Simulation summary

Fe2Sn(PO4)3 (#167) / HSE06 / theoretical bandgap 1.2 eV
MoO3 (#7) / r2SCAN+rVV10 / in-plane me* 0.75 mₑ / conduction-band density-of-states effective mass 2.3 mₑ / Nc at 300 K 8.6e+19 cm^-3 / CB1–CB2 separation 0.63 eV / hole effective mass 2.8 mₑ / hole effective mass parallel to the layers 1.8 mₑ
NaCaSmBr6 (P-31c) / r2SCAN+rVV10 shifted to the HSE06 gap / refractive index extrapolated to infinite wavelength 1.80 / ε∞ 3.24 / n at 589 nm 1.84 / long-wavelength birefringence 0.018 / Δn at 589 nm 0.020 / constringence 30
In8IrO8 (#225) / r²SCAN / cell volume per atom 16 Å³ per atom
Li2CaHfCl8 (P-1) / r2SCAN+rVV10 / energy above the convex hull 50 meV per atom / atomization energy per atom 4.17 eV atom⁻¹ / density 2.88 g/cm³ / energy of formation including the spin-orbit interaction -2.286 eV atom⁻¹
Na2BiSbS4 (#10), 121Sb Mössbauer parameters / r²SCAN / Sb isomer shift relative to InSb -9.19 mm/s / antimony nuclear quadrupole coupling e²Qq -0.60 mm/s / Vzz at the Sb nucleus 1.37 ×10²¹ V/m² / EFG asymmetry parameter η at the Sb site 0.19
monoclinic HfO2 (P21/c), Mg on Hf's site next to Sc on Hf's site / r²SCAN (remark: the host may rearrange around Mg_Hf–Sc_Hf(+2); the host may rearrange around Mg_Hf–Sc_Hf(+1)) / double donor level (2+/+) above Ev -0.19 eV
SrCa2YbSb2O (#107), 121Sb Mössbauer parameters / r2SCAN+rVV10 / mean isomer shift δ with respect to InSb 1.81 mm/s
MgSc2Ir (#123) / WC / theoretical bandgap 0.0 eV
Zn3Cd3SeTe5 (#156) / HSE06 / theoretical smallest direct gap 1.161 eV
ZnInAl4As5Te (Pc) / derived from a search for surface states (r2SCAN) / surface band gap as a percentage of the bulk gap at the semi-local level 91 %
Ag2AlBS4 (#82) / r2SCAN+rVV10 / formation enthalpy -0.6 eV atom⁻¹